Simulation summary

At the r²SCAN level, Al<sub>3</sub>B<sub>28</sub> [P1] shows a formation energy of 0.0 eV per atom.

At the r2SCAN+rVV10 level, MgHF<sub>3</sub> [P2<sub>1</sub>/m] shows an electron mass within layers of 0.55 m_e, an electron density of states mass of 0.56 m_e, an effective density of conduction states at 300 K of 1.1e+19 per cm³, a distance to the next conduction band of 3.10 eV, a hole mass of 4.7 m_e and a hole mass within layers of 16 m_e.

According to EAM (force field), Ta<sub>7</sub>Pt [I4/mmm] (-1.5% uniaxial strain along [100]) (remark: without LO-TO splitting) has a highest zone-center phonon frequency of 161 cm⁻¹.

At the TPSS level, Fe2PtPd [P4/mmm] (+1.6% biaxial strain in the (001) plane) shows a density of states within about 0.2 eV of the Fermi level of 0.714 states/eV per atom, a mean Fermi velocity of 4.156 10⁵ m/s, a spin polarisation near the Fermi level of -60.21 % and a largest spin moment on one atom of 3.029 μB.

According to r²SCAN, ScSnF7 [P21] has an energy above hull of 5 meV/atom, a cohesive energy of 4.87 eV/atom, a density of 4.15 g/cm³ and a formation energy with spin-orbit coupling of -3.374 eV/atom.

According to an optimally tuned hybrid with spin-orbit coupling, K<sub>2</sub>Zn<sub>3</sub>Te<sub>4</sub> [Ibam] has a calculated band gap of 2.8 eV.

At the r2SCAN+rVV10 level, La<sub>5</sub>AlSe<sub>4</sub> [I4/m] shows a formation energy of -1.9 eV per atom.

According to r²SCAN, LaAuZn<sub>3</sub> [I4mm] has a reflectance (450 nm) of 52 %, a reflectance (550 nm) of 59 %, a reflectance (633 nm) of 62 % and a reflectance (650 nm) of 65 %.